Compound; Space group; Functional; Result
BiAgMg; F-43m; GGA-PBEsol; "cell volume V 292.2 Å³; number of formula units Z 4"
MnAl6Si2; P-62m; r²SCAN; cell volume V (Z = 1) 136.0 Å³
CoGe4; P3121; SevenNet-0 (machine-learned potential); cell volume V (Z = 3) 247.6 Å³
NiLa; Cmcm; GGA-PBE; "cell volume V (8 atoms) 184.6 Å³; volume per atom 23.07 Å³"
cubic NbC; -; GGA-PBE; "cell volume V (8 atoms) 90.07 Å³; volume per atom 11.26 Å³"
ZnAs; Pbca; B3LYP; "cell volume V 333.8 Å³; number of atoms in the cell 16"
Mn3NbO6; P1; r2SCAN+rVV10; "cell volume V 109.6 Å³; number of atoms in the cell 10"
Na2RbBP2; I4/mmm; r2SCAN+rVV10; cell volume V (Z = 2) 312.1 Å³
PdNb5; P4/mmm; GGA-PBEsol; "cell volume V 102.3 Å³; number of atoms in the cell 6; volume per atom 17.06 Å³"
CaNpP2O8; C2; r2SCAN+U; "cell volume V 306.2 Å³; number of formula units Z 2; volume per atom 12.76 Å³"
Hf2CN; P63/mmc; r²SCAN; cell volume V (8 atoms) 98.56 Å³
InBaGe; Pnma; GAM; "cell volume V 389.2 Å³; number of atoms in the cell 12"
Sn4Sb2BrCl; P2/m; GGA-PBE; "cell volume V 252.4 Å³; number of formula units Z 1"
NiPdSi4; R-3m; GGA-PBEsol; cell volume V (hexagonal axes, Z = 3) 260.8 Å³
SnTiBa2S6; R-3; PET-OMat-S (machine-learned potential); "cell volume V (hexagonal axes) 732.3 Å³; number of atoms in the cell 30; volume per atom 24.41 Å³"
Al5NiCo2Ru2; Amm2; MACE-MPA-0 (machine-learned potential); "cell volume V 250.6 Å³; number of atoms in the cell 20"